Calculated properties

Within DFT-PBEsol, Li4SrAs2 (R-3m) is found to have an E_form of -0.87 eV atom⁻¹.
Sr4SnN4 (P-1) was studied in DFT-r2SCAN, where its E_form equals -0.69 eV atom⁻¹.